First-principles data

r2SCAN+U+rVV10 gives tetragonal Ca₂FeO₃Br [P4/nmm] an exfoliation energy (E_exf) of 18.4 meV/Å^2, an E_exf of 19 meV atom⁻¹, an ionisation energy of the monolayer of 6.66 eV and a monolayer electron affinity of 3.84 eV.
r2SCAN+U+rVV10 gives NiO2 [P-3m1] an exfoliation energy (E_exf) of 22.1 meV/Å^2, an E_exf of 49 meV atom⁻¹, an ionisation energy of the monolayer of 9.14 eV and a monolayer electron affinity of 6.96 eV.
r2SCAN+rVV10 gives monoclinic TlIrOCl₄ [C2/m] an exfoliation energy (E_exf) of 18.4 meV/Å^2, an E_exf of 71 meV atom⁻¹, a monolayer density of states at the Fermi level of 0.73 per eV per atom, a monolayer WF of 6.88 eV and a monolayer thickness excluding van der Waals radii of 3.31 Å.
r2SCAN+rVV10 predicts that hexagonal Ni₂AsTe₂ [P6₃/mmc] has an exfoliation energy (E_exf) of 25.3 meV/Å^2, an E_exf of 61 meV atom⁻¹, an interlayer binding energy for an energetically more favourable stacking of 25.9 meV/Å^2, a monolayer density of states at the Fermi level of 0.50 per eV per atom and a monolayer WF of 4.63 eV.
r2SCAN+rVV10 gives NbSe2 [Pmmn] an exfoliation energy (E_exf) of 24.34 meV/Å^2.
r2SCAN+U+rVV10 predicts that triclinic MgCr₂F₁₂ [P-1] has an exfoliation energy (E_exf) of 14.0 meV/Å^2, an E_exf of 19 meV atom⁻¹, an ionisation energy of the monolayer of 9.20 eV and a monolayer electron affinity of 8.37 eV.
r2SCAN+rVV10 gives trigonal MgTi₈S₁₆ [P-3m1] an exfoliation energy (E_exf) of 24.0 meV/Å^2, an E_exf of 39 meV atom⁻¹, a monolayer density of states at the Fermi level of 0.44 per eV per atom, a monolayer WF of 5.61 eV and a monolayer thickness excluding van der Waals radii of 8.98 Å.
r2SCAN+rVV10 predicts that monoclinic C₂H₃AgN₆O₂ [P2₁/c] has an exfoliation energy (E_exf) of 26.5 meV/Å^2, an E_exf of 25 meV atom⁻¹, an ionisation energy of the monolayer of 4.21 eV, a monolayer electron affinity of 1.55 eV and a monolayer thickness excluding van der Waals radii of 10.95 Å.
r2SCAN+rVV10 gives AgBiP2Se6 [R-3] an exfoliation energy (E_exf) of 16.9 meV/Å^2, an E_exf of 65 meV atom⁻¹ and a vacuum potential jump across the isolated layer of 0.08 eV.
r2SCAN+rVV10 gives hexagonal Ta₆O₁₃(TeO₃)₂ [P6₃/m] an exfoliation energy (E_exf) of 48.3 meV/Å^2, an E_exf of 60 meV atom⁻¹, an exfoliation energy E_exf with the layer frozen at its bulk geometry of 65.5 meV/Å^2 and an interlayer binding energy for an energetically more favourable stacking of 50.0 meV/Å^2.
r2SCAN+rVV10 gives monoclinic TiTaTe₄ [C2/m] an exfoliation energy (E_exf) of 22.8 meV/Å^2, an E_exf of 92 meV atom⁻¹, a monolayer density of states at the Fermi level of 0.51 per eV per atom, a monolayer WF of 4.65 eV and a monolayer thickness excluding van der Waals radii of 3.52 Å.